DFT results

Within HSE, ZnGeN2 (I-42d) (temperature: 300) is found to have a κL along c at 300 K (HSE06, phonon BTE) of 70.62 W/m-K.
Within r²SCAN, SrPdIn2 (Cmcm) is found to have an rms displacement of Sr along the a axis at 298 K of 0.112 angstrom, an rms vibrational amplitude of Sr in the b direction at 298 K of 0.103 angstrom, a 298 K rms displacement ⟨u_c²⟩^(1/2) of strontium atoms of 0.114 angstrom, an rms displacement of Pd along the a axis at 298 K of 0.097 angstrom, an rms vibrational amplitude of Pd in the b direction at 298 K of 0.106 angstrom and a 298 K rms displacement ⟨u_c²⟩^(1/2) of palladium atoms of 0.102 angstrom.
Mn2CoAl3 (P4/mmm) was studied in GGA-PBEsol, where its enthalpy of formation equals -0.37 eV atom⁻¹.
Sn2Ge4Se2TeS3 (Cm) was studied in MACE-MPA-0 (machine-learned potential), where its θD from the mean sound velocity equals 189.0 K.
Within HSE, a disordered solid solution of Ge0.619Si0.381O2 (P42/mnm) is found to have a computed bandgap of 4.77 eV.
Li4FeNbPo2O12 (P1) was studied in r²SCAN, where its energy above the convex hull equals 96 meV atom⁻¹, its cohesive energy (E_coh) equals 4.48 eV atom⁻¹, its ρ_calc equals 6.03 g cm⁻³ and its formation energy with SOC equals -1.612 eV atom⁻¹.
HfMnCu4 (F-43m) was studied in r²SCAN, where its g(EF) equals 0.64 per eV per atom.
Within r2SCAN+rVV10, C5H5CdCl3N4 (P21/c) is found to have an electron effective mass m* of 5.30 m₀.